Task: estimate the r2SCAN+rVV10 shifted to the HSE06 gap result for C18H21N (P-1).
Answer: direct absorption onset at α = 1 μm⁻¹ 5.34 eV, theoretical onset–gap separation (E_onset − E_gap) 0.05 eV, direct absorption onset at α = 10 μm⁻¹ 5.35 eV, direct optical absorption coefficient α at λ = 589 nm 0.00 per μm and ideal solar cell efficiency for a 0.5 μm thick absorber with direct absorption only 0.0 %

Task: estimate the r2SCAN+rVV10 result for C15H11ClO4 (P21).
Answer: mean Bader atomic volume of carbon 9.7 Å^3, mean Bader atomic volume of hydrogen 5.6 Å^3, mean Bader atomic volume of oxygen 16.4 Å^3 and mean Bader atomic volume of chlorine 31.1 Å^3

Task: estimate the r2SCAN meta-GGA result for In₂Rh₂La (No. 129).
Answer: average Bader charge of La 1.63 e, average Bader charge of Rh -1.04 e and average Bader charge of In 0.22 e

Q: What does HSE06 hybrid DFT give for a random solid solution of Hf₀.₇₅Zr₀.₂₅SiO₄ (No. 141)?
A: The bandgap calculated with spin–orbit coupling (SOC) is 6.68 eV.

Task: estimate the r2SCAN+rVV10 result for ScLaTe₂ (No. 166).
Answer: bare conduction-electron plasma energy Ep 4.55 eV, minimum unscreened plasma energy over polarizations 4.43 eV, energy of the lowest-lying plasmon 14.98 eV, αs (opaque sample) 51 %, luminous transmittance of a 10 nm thick film 76 % and width of the hyperbolic region 0.00 eV

Task: estimate the r2SCAN+rVV10 result for (C₆H₁₀N₂)(ClO₄)₂ (No. 2).
Answer: occupation n_2p per N atom 3.9, VBM-referenced center of mass of the occupied N 2p partial DOS -7.31 eV, occupation n_3p per Cl atom 1.4 and VBM-referenced center of mass of the occupied Cl 3p partial DOS -7.45 eV

Q: What does r2SCAN+rVV10 give for MgSn2Sb2 (I41/amd)?
A: The theoretical VBM–CBM gap is 0.00 eV.

Q: What does DFT (PBEsol) give for Sc4Hf4BiAs3 (I4mm)?
A: The mean atomic volume is 20.3 A^3/atom.

Task: estimate the r2SCAN meta-GGA result for Al₂GaTi₂ (No. 83).
Answer: N_3d(EF) of Ti in states/(eV·Ti atom) 1.02, N_4s(EF) of Ga in states/(eV·Ga atom) 0.021, N_4p(EF) of Ga in states/(eV·Ga atom) 0.21 and N_3p(EF) of Al in states/(eV·Al atom) 0.15

Q: What does HSE06 hybrid DFT give for a Ca-on-Al antisite (Ca_Al) in C2A (Ca₂Al₂O₅) (No. 69) (Wyckoff site 8g, x = 0.32, y = 0, z = 0) (remark: further charges may be stable)?
A: The E(+/0) - E_VBM is 0.24 eV, the donor ionization energy (+/0) is 4.92 eV, the acceptor ionization energy (0/−) is 0.69 eV and the E_CBM - E(0/−) is 4.47 eV.

Task: estimate the r2SCAN+U+SOC result for mobile holes (h⁺) in TiGeO₃ (No. 87).
Answer: absolute Seebeck coefficient S(T = 900 K) at doping level N = 1e+18 cm⁻³ 744 uV/K, absolute Seebeck coefficient S(T = 900 K) at doping level N = 1e+19 cm⁻³ 546 uV/K, absolute Seebeck coefficient S(T = 900 K) at doping level N = 1e+20 cm⁻³ 353 uV/K and absolute Seebeck coefficient S(T = 900 K) at doping level N = 1e+21 cm⁻³ 185 uV/K

Task: estimate the r2SCAN+rVV10 result for TcCuKCl₆ (No. 163).
Answer: mean atomic volume 25.9 A^3/atom